Computed values

Sc₄AlInN₆ [Cmmm, #65]; GGA-PBEsol; unit cell volume: 264.0 Å³; number of atoms in the cell: 24
Hf₂ZrCN₂ [Imm2, #44]; GGA-PBEsol; unit cell volume (12 atoms): 141.6 Å³
ordered PdGe₀.₅Si₀.₅ [Pmc2₁, #26]; WC; unit cell volume: 123.5 Å³; number of atoms in the cell: 8
RbRhHg3 [P63/mmc]; r2SCAN+rVV10; unit cell volume: 255.3 Å³; number of formula units Z: 2